First-principles data

DFT-r2SCAN predicts that TaNiZn (No. 189) has a cell volume (9 atoms) of 123.1 Å³.

DFT-r2SCAN gives Nb3TaO8 (No. 21) a cell volume of 287.0 Å³, a number of formula units Z of 2 and a volume per atom of 11.96 Å³.

vdW-DF-cx gives trigonal strontium digermanide a cell volume of 74.52 Å³, a number of formula units Z of 1 and a volume per atom of 24.84 Å³.

PET-OMat-S (machine-learned potential) predicts that HfPd8 (No. 139) has a cell volume of 282.3 Å³, a number of formula units Z of 2 and a volume per atom of 15.68 Å³.

r2SCAN+rVV10 predicts that CdI2-type palladium ditelluride has a cell volume (Z = 1) of 73.38 Å³.

DFT-r2SCAN gives CuNiP (No. 216) a cell volume of 150.3 Å³, a number of formula units Z of 4 and a volume per atom of 12.52 Å³.

DFT-r2SCAN gives Cu2HfSe3 (No. 12) a cell volume (24 atoms) of 501.4 Å³ and a volume per atom of 20.89 Å³.

DFT-PBEsol gives Cd2ScN (R-3m) a cell volume (hexagonal axes) of 216.4 Å³ and a number of atoms in the cell of 12.

PET-MAD-S 1.6 (machine-learned potential) predicts that LaAlTe3 (No. 119) has a cell volume (10 atoms) of 374.9 Å³.

DFT-r2SCAN predicts that Ba3ZrSn2O9 (No. 164) has a cell volume of 215.1 Å³ and a number of formula units Z of 1.

HSEsol gives AgCuB2S4 (I-4) a cell volume of 236.5 Å³ and a number of formula units Z of 2.

DFT-PBE gives NiMoF6 (No. 148) a cell volume (hexagonal axes) of 327.8 Å³, a number of formula units Z of 3 and a volume per atom of 13.66 Å³.